DFT results

Task: estimate the OFR2 result for CuAuZr2 in P4/mmm.
Answer: unit cell volume 72.83 Å³, number of formula units Z 1 and volume per atom 18.21 Å³

Task: estimate the DFT (LDA) result for PbTe in Cmcm.
Answer: unit cell volume 253.3 Å³ and number of formula units Z 4

Task: estimate the DFT (r2SCAN) result for Ti2Nb3Ge3 in Cmcm.
Answer: volume of the conventional unit cell 521.3 Å³, number of formula units Z 4 and volume per atom 16.29 Å³

Q: What does DFT (r2SCAN) give for NiMg2Si in P6_3/mmc?
A: The volume of the unit cell is 128.7 Å³ and the number of formula units Z is 2.

Q: What does r²SCAN+D3(BJ) give for C11H7N in P2_1 (remark: doubtful: the cell isn't fully relaxed)?
A: The unit-cell volume (38 atoms) is 373.3 Å³.

Q: What does r²SCAN+rVV10 give for Pb3SnSe3S in Cm?
A: The cell volume V is 443.9 Å³ and the number of atoms in the cell is 16.

Q: What does DFT (PBEsol) give for Mn4AlZn3 in Im-3m?
A: The volume of the unit cell is 202.0 Å³ and the number of formula units Z is 2.

Task: estimate the PET-OMat-S+D3(BJ) (machine-learned potential) result for SnSiS2Te2 in P2_1.
Answer: volume of the conventional unit cell 362.8 Å³ and number of formula units Z 2